Simulation summary

## Dy3Li3Si2Ge (No. 189)
PBEsol results
remark: another spin order may be lower
magnetic moment: 14.68 μB per formula unit

## NaCrTeS4 (No. 10)
PBE results
remark: another spin order may be lower
net moment: 3.00 μB/formula unit

## Mg2Ni2Ta2O9 (P-3c1)
r2SCAN+U results
magnetic moment: 0.00 μB per formula unit

## GdAlO3 (No. 167)
r2SCAN+rVV10 results
remark: other calculations of this phase find no net moment
net moment: 7.0 μB/formula unit

## LaP (No. 194)
HSE06 results
magnetic moment: 0.00 μB/formula unit

## Fe2As (No. 129)
HSEsol results
net magnetic moment: 5.90 μB/formula unit

## Ba8AlRh7F40 (No. 2)
r²SCAN results
magnetic moment: 0.00 μB/formula unit

## FeRh2Pd (P4/mmm)
r²SCAN results
magnetic moment: 0.00 μB per formula unit

## rhombohedral BiFeO3 (R3c)
WC results
net moment m per formula unit: 0.00 μ_B

## Zr2TiBi (No. 123)
r²SCAN results
net magnetic moment: 0.00 μB per formula unit

## MgV4S8 (No. 216)
HLE16 results
net moment m per formula unit: 6.00 μ_B

## La2FeIr3As4 (P-4m2)
r²SCAN results
total magnetic moment per formula unit: 0.00 μB

## CdSiP2 (Pna21)
r²SCAN results
net moment: 0.00 μB/formula unit

## Zn2VO4 (Imma)
r2SCAN+U results
magnetic moment per formula unit: 0.00 μB

## MnPd9Au2 (P4/mmm)
revTPSS results
remark: another spin order may be lower
net moment per formula unit: 5.5 μB

## KNbSe3 (No. 33)
r²SCAN results
net moment: 0.00 μB/formula unit